CsCl-type rhodium aluminide, uniaxial [111] strain of -1% by r²SCAN => resistivity times mean free path, ρλ (in the basal plane) 17.08 10⁻¹⁶ Ω m², resistivity times mean free path, ρλ (along c) 17.54 10⁻¹⁶ Ω m², energy relative to the unstrained cell 1.332 meV/atom, uniaxial stress, positive in tension -3.255 GPa
kotulskite (palladium monotelluride) by PBEsol => resistivity times mean free path, ρλ (in the basal plane) 11.55 10⁻¹⁶ Ω m², resistivity times mean free path, ρλ (along c) 6.858 10⁻¹⁶ Ω m²
intermetallic AlCu3 (space group P-6m2, no. 187) by r²SCAN => resistivity times mean free path, ρλ (in the basal plane) 11.36 10⁻¹⁶ Ω m², resistivity times mean free path, ρλ (along c) 9.949 10⁻¹⁶ Ω m²
TaSiB2 (space group R-3m, no. 166) by r²SCAN => resistivity times mean free path, ρλ (in the basal plane) 7.980 10⁻¹⁶ Ω m², resistivity times mean free path, ρλ (along c) 6.440 10⁻¹⁶ Ω m²
TiMoC (titanium molybdenum carbide) (space group I41md, no. 109) by PBEsol => resistivity times mean free path, ρλ (in the basal plane) 12.31 10⁻¹⁶ Ω m², resistivity times mean free path, ρλ (along c) 17.94 10⁻¹⁶ Ω m², Poisson's ratio (Hill average) 0.325, longitudinal speed of sound in a polycrystal 6.853 km/s, transverse speed of sound in a polycrystal 3.492 km/s, elastic Debye temperature 500.5 K
B2 LuAu (space group Pm-3m), +1.5% biaxial strain in the (001) plane by r²SCAN => resistivity times mean free path, ρλ (in the basal plane) 10.86 10⁻¹⁶ Ω m², resistivity times mean free path, ρλ (along c) 11.62 10⁻¹⁶ Ω m², mean in-plane stress, positive in tension 2.076 GPa
osmium (space group P63/mmc, no. 194), +0.8% equibiaxial strain in (0001) by PBEsol => resistivity times mean free path, ρλ (in the basal plane) 6.505 10⁻¹⁶ Ω m², resistivity times mean free path, ρλ (along c) 4.335 10⁻¹⁶ Ω m², energy relative to the unstrained cell 5.293 meV/atom, mean in-plane stress, positive in tension 7.030 GPa
intermetallic Hf2Au (space group I4/mmm, no. 139) by PBEsol => resistivity times mean free path, ρλ (in the basal plane) 19.03 10⁻¹⁶ Ω m², resistivity times mean free path, ρλ (along c) 21.65 10⁻¹⁶ Ω m²
AlB2-type yttrium diboride (space group P6/mmm, no. 191) by r²SCAN => resistivity times mean free path, ρλ (in the basal plane) 11.20 10⁻¹⁶ Ω m², resistivity times mean free path, ρλ (along c) 14.95 10⁻¹⁶ Ω m²
AlB2-type molybdenum diboride by PBE+rVV10L => resistivity times mean free path, ρλ (in the basal plane) 5.546 10⁻¹⁶ Ω m², resistivity times mean free path, ρλ (along c) 4.672 10⁻¹⁶ Ω m²
PtCu3 (space group Pm-3m), -1.2% uniaxial strain along [001] by PBEsol => resistivity times mean free path, ρλ (in the basal plane) 8.705 10⁻¹⁶ Ω m², resistivity times mean free path, ρλ (along c) 8.276 10⁻¹⁶ Ω m², energy relative to the unstrained cell 0.492 meV/atom, uniaxial stress, positive in tension -1.070 GPa
β′-CuZn, -2% equibiaxial strain in (111) by PBEsol => resistivity times mean free path, ρλ (in the basal plane) 6.948 10⁻¹⁶ Ω m², resistivity times mean free path, ρλ (along c) 7.021 10⁻¹⁶ Ω m², energy relative to the unstrained cell 9.161 meV/atom, mean in-plane stress, positive in tension -6.505 GPa
intermetallic AuCu (space group P4/mmm, no. 123), at the lattice parameters of NiCu by PBEsol => resistivity times mean free path, ρλ (in the basal plane) 8.567 10⁻¹⁶ Ω m², resistivity times mean free path, ρλ (along c) 6.680 10⁻¹⁶ Ω m²
intermetallic RuMo (space group R-3m, no. 166), at the lattice parameters of RuNi by PBE => resistivity times mean free path, ρλ (in the basal plane) 3.297 10⁻¹⁶ Ω m², resistivity times mean free path, ρλ (along c) 5.026 10⁻¹⁶ Ω m²
intermetallic YGa2 (space group P6/mmm, no. 191) by PBEsol => resistivity times mean free path, ρλ (in the basal plane) 13.27 10⁻¹⁶ Ω m², resistivity times mean free path, ρλ (along c) 17.39 10⁻¹⁶ Ω m²
gamma-MoC (space group P-6m2) by r²SCAN => resistivity times mean free path, ρλ (in the basal plane) 16.15 10⁻¹⁶ Ω m², resistivity times mean free path, ρλ (along c) 20.07 10⁻¹⁶ Ω m²
WVGe2Si2 (space group P4/mmm, no. 123) by PBEsol => resistivity times mean free path, ρλ (in the basal plane) 16.35 10⁻¹⁶ Ω m², resistivity times mean free path, ρλ (along c) 54.58 10⁻¹⁶ Ω m², Poisson's ratio (Hill average) 0.176, longitudinal speed of sound in a polycrystal 6.685 km/s, transverse speed of sound in a polycrystal 4.190 km/s, elastic Debye temperature 573.4 K
WAlC2 (tungsten aluminum carbide) (space group P3m1, no. 156) by r²SCAN => resistivity times mean free path, ρλ (in the basal plane) 17.88 10⁻¹⁶ Ω m², resistivity times mean free path, ρλ (along c) 12.90 10⁻¹⁶ Ω m²
intermetallic CuRu3Al2 (space group P-3m1, no. 164) by PBEsol => resistivity times mean free path, ρλ (in the basal plane) 7.181 10⁻¹⁶ Ω m², resistivity times mean free path, ρλ (along c) 9.066 10⁻¹⁶ Ω m², Poisson's ratio (Hill average) 0.296, longitudinal speed of sound in a polycrystal 6.415 km/s, transverse speed of sound in a polycrystal 3.453 km/s, elastic Debye temperature 488.8 K
intermetallic InPd (space group P-6m2, no. 187) by PBEsol => resistivity times mean free path, ρλ (in the basal plane) 9.980 10⁻¹⁶ Ω m², resistivity times mean free path, ρλ (along c) 8.512 10⁻¹⁶ Ω m²
InAuPdSn (space group P3m1) by r²SCAN => resistivity times mean free path, ρλ (in the basal plane) 8.593 10⁻¹⁶ Ω m², resistivity times mean free path, ρλ (along c) 12.30 10⁻¹⁶ Ω m²
rock-salt HfN (space group Fm-3m), +2% biaxial strain in the (001) plane by PBEsol => resistivity times mean free path, ρλ (in the basal plane) 6.827 10⁻¹⁶ Ω m², resistivity times mean free path, ρλ (along c) 6.503 10⁻¹⁶ Ω m², energy relative to the unstrained cell 18.02 meV/atom, mean in-plane stress, positive in tension 12.20 GPa
Ta2NbCN2 (space group P-6m2) by PBEsol => resistivity times mean free path, ρλ (in the basal plane) 10.49 10⁻¹⁶ Ω m², resistivity times mean free path, ρλ (along c) 37.36 10⁻¹⁶ Ω m², Poisson's ratio (Hill average) 0.232, longitudinal speed of sound in a polycrystal 7.027 km/s, transverse speed of sound in a polycrystal 4.150 km/s, elastic Debye temperature 618.7 K
ZrMoN2 (zirconium molybdenum nitride) (space group P-6m2, no. 187) by r²SCAN => resistivity times mean free path, ρλ (in the basal plane) 16.81 10⁻¹⁶ Ω m², resistivity times mean free path, ρλ (along c) 29.99 10⁻¹⁶ Ω m²
delta′-NbN (space group P63/mmc), +1.2% biaxial strain in the (0001) plane by PBEsol => resistivity times mean free path, ρλ (in the basal plane) 22.55 10⁻¹⁶ Ω m², resistivity times mean free path, ρλ (along c) 15.01 10⁻¹⁶ Ω m², energy relative to the unstrained cell 6.894 meV/atom, mean in-plane stress, positive in tension 8.518 GPa
Cu (space group Fm-3m), +2% uniaxial strain along [111] by PBE => resistivity times mean free path, ρλ (in the basal plane) 6.779 10⁻¹⁶ Ω m², resistivity times mean free path, ρλ (along c) 6.844 10⁻¹⁶ Ω m², energy relative to the unstrained cell 3.067 meV/atom, uniaxial stress, positive in tension 3.581 GPa
NaCl-type lanthanum monoselenide, +0.5% equibiaxial strain in (001) by r²SCAN => resistivity times mean free path, ρλ (in the basal plane) 12.01 10⁻¹⁶ Ω m², resistivity times mean free path, ρλ (along c) 11.56 10⁻¹⁶ Ω m²
CuAl3 (space group I4/mmm) by PBEsol => resistivity times mean free path, ρλ (in the basal plane) 5.960 10⁻¹⁶ Ω m², resistivity times mean free path, ρλ (along c) 6.664 10⁻¹⁶ Ω m²
MoVC2 (space group P-3m1) by PBEsol => resistivity times mean free path, ρλ (in the basal plane) 7.271 10⁻¹⁶ Ω m², resistivity times mean free path, ρλ (along c) 7.246 10⁻¹⁶ Ω m²
TaNbMoC2 (tantalum niobium molybdenum carbide) (space group R3m, no. 160) by PBEsol => resistivity times mean free path, ρλ (in the basal plane) 9.637 10⁻¹⁶ Ω m², resistivity times mean free path, ρλ (along c) 7.257 10⁻¹⁶ Ω m², Poisson's ratio (Hill average) 0.280, longitudinal speed of sound in a polycrystal 6.744 km/s, transverse speed of sound in a polycrystal 3.729 km/s, elastic Debye temperature 537.9 K
intermetallic TiAg2Al (space group P4mm, no. 99), at the lattice parameters of TiCu2Al by PBEsol => resistivity times mean free path, ρλ (in the basal plane) 10.02 10⁻¹⁶ Ω m², resistivity times mean free path, ρλ (along c) 9.946 10⁻¹⁶ Ω m²
AuIn2 (space group Fm-3m), +3% biaxial strain in the (111) plane by PBEsol => resistivity times mean free path, ρλ (in the basal plane) 11.63 10⁻¹⁶ Ω m², resistivity times mean free path, ρλ (along c) 12.24 10⁻¹⁶ Ω m², mean in-plane stress, positive in tension 3.320 GPa